{"formula": "alpha-Zr", "sg": "P63/mmc", "xc": "r²SCAN", "cell volume [Å³]": 47.01, "number of atoms in the cell": 2}
{"formula": "CrVO₃", "sg": "R3c", "xc": "GGA-PBE", "conventional cell volume (hexagonal axes, Z = 6) [Å³]": 302.7}
{"formula": "NaLiNb2O6", "sg": "R3", "xc": "MACE-MPA-0+D3(BJ) (machine-learned potential)", "unit cell volume (hexagonal axes) [Å³]": 348.2, "number of atoms in the cell": 30, "volume per atom [Å³]": 11.61}
{"formula": "3R-calcium digermanide", "xc": "MACE-MPA-0 (machine-learned potential)", "unit cell volume (hexagonal axes, Z = 3) [Å³]": 216.4}
{"formula": "HfZrO₄ (HZO)", "sg": "I4₁md", "xc": "MACE-MPA-0 (machine-learned potential)", "unit-cell volume (24 atoms) [Å³]": 312.8}
{"formula": "Al2CS", "sg": "R3m", "xc": "MACE-MPA-0 (machine-learned potential)", "conventional cell volume (hexagonal axes) [Å³]": 187.4, "number of formula units Z": 3}
{"formula": "Ga₃Al₄PAs₆", "sg": "Cm", "xc": "GGA-PBE", "volume of the unit cell [Å³]": 649.8, "number of formula units Z": 2}
{"formula": "Ga3P2Sb", "sg": "I-4m2", "xc": "GGA-PBEsol", "unit-cell volume [Å³]": 272.2, "number of atoms in the cell": 12}
{"formula": "Bi₃Sb₄", "sg": "R3̄m", "xc": "r²SCAN+D4", "conventional cell volume (hexagonal axes) [Å³]": 653.3, "number of formula units Z": 3, "volume per atom [Å³]": 31.11}
{"formula": "BaSr₂As₂", "sg": "P3̄m1", "xc": "GGA-PBEsol", "unit-cell volume [Å³]": 174.8, "number of formula units Z": 1}
{"formula": "TiPdBe₂", "sg": "P6₃/mmc", "xc": "r²SCAN", "unit cell volume (8 atoms) [Å³]": 96.16, "volume per atom [Å³]": 12.02}
{"formula": "In₆TeO₁₂", "sg": "R3̄", "xc": "r²SCAN", "unit cell volume (hexagonal axes, Z = 3) [Å³]": 701.7, "volume per atom [Å³]": 12.31}
{"formula": "SnWS₂Se₂", "sg": "P3m1", "xc": "optB88-vdW", "cell volume V (Z = 1) [Å³]": 134.3}
{"formula": "HfRuIrAl", "sg": "F-43m", "xc": "HSEsol", "unit cell volume (16 atoms) [Å³]": 236.5, "volume per atom [Å³]": 14.78}
{"formula": "Si₂GeO₆", "sg": "C222", "xc": "PET-OMAD-S (machine-learned potential)", "conventional cell volume (Z = 2) [Å³]": 263.9}
{"formula": "Ni₄GaGe₃", "sg": "Im3̄m", "xc": "mBEEF", "cell volume (Z = 2) [Å³]": 194.8}